Simulation summary

Sr$_{0.5}$Pb$_{0.5}$ZrO$_3$/PbZr$_{0.25}$Sn$_{0.75}$O$_3$ on BaSnO$_3$(001) | a dielectric-dependent hybrid + SOC (remark: this method failed a lab check: barrier for electrons) | electron barrier from the first layer into the second -1.216 eV
In$_{0.9375}$Ga$_{0.0625}$As$_{0.8125}$P$_{0.1875}$/InP on InP(001) | HSE06 + SOC | electron barrier from the first layer into the second 0.382 eV | hole barrier from the first layer into the second 0.478 eV | calculated first layer's gap 0.523 eV | calculated second layer's gap 1.384 eV
AlPSb (Sb content 12.5%)/AlAs on GaAs(110) | HSE06 + SOC | electron barrier from the first layer into the second 0.256 eV | hole barrier from the first layer into the second 0.030 eV | calculated first layer's gap 1.683 eV | calculated second layer's gap 1.969 eV
SiGe (Ge content 87.5%)/SiGe (Ge content 31.25%) on Si$_{0.125}$Ge$_{0.875}$(001) | HSE06 + SOC | electron barrier from the first layer into the second -0.521 eV | hole barrier from the first layer into the second 0.311 eV | calculated first layer's gap 0.859 eV | calculated second layer's gap 0.649 eV